Computed values

Within DFT (r2SCAN), CaMgPt2Ge2 (P-3m1) is found to have an elastic constant (C11) of 203 GPa, an elastic constant (C12) of 104 GPa, an elastic constant (C13) of 52.7 GPa, an elastic constant (C33) of 100 GPa, an elastic constant (C44) of 28.9 GPa and an elastic constant (C14) of 8.9 GPa.
As measured, unstrained V2AlC (211 MAX phase, P63/mmc) has a density of 4.8 g/cm³. As measured, unstrained V2AlC (MAX phase, P63/mmc) has a = 2.91, c = 13.1 Å (single crystal). V2AlC MAX phase (P63/mmc) (under biaxial strain of -0.5% in the (11-20) plane) was studied in DFT (r2SCAN), where its lattice constant c equals 13.05 Å, its density equals 4.981 g/cm³, its mean distance to the nearest neighbour equals 2.180 Å, its shortest distance from Al to its first shell of neighbours equals 2.713 Å, its longest distance from Al to its first shell of neighbours equals 2.894 Å and its strain normal to the (11-20) plane equals 0.281 %.
tetragonal Sc2Ru5GaSi2 (P4/mbm) was studied in DFT (r2SCAN), where its interband ε2 (0.5 eV) equals 48, its interband ε2 (0.75 eV) equals 19, its interband ε2 (1 eV) equals 18, its interband ε2 (1.25 eV) equals 15, its interband ε2 (1.5 eV) equals 13 and its interband ε2 (2 eV) equals 15.
orthorhombic C10H8Cl2MnN2 (Pban) was studied in r2SCAN+rVV10, where its layer spacing in the crystal equals 5.95 Å and its shortest contact between layers equals 2.56 Å.
rhombohedral MgCu2Zn2O5 (R3m) was studied in DFT (LDA) (remark: doubtful: it includes the strain energy of another functional's geometry), where its formation energy equals -1.39 eV/atom.
Within DFT (r2SCAN), monoclinic Pu3NH5 (C2/c) is found to have a distance to the next valence band of its spin of 0.00 eV.
orthorhombic TiCuGaAl (Pmmm) was studied in DFT (LDA), where its formation energy equals -0.44 eV/atom.
LaYW2N6 (Amm2) was studied in PET-OMAD-S+D3(BJ) (machine-learned potential), where its formation energy equals -0.98 eV/atom.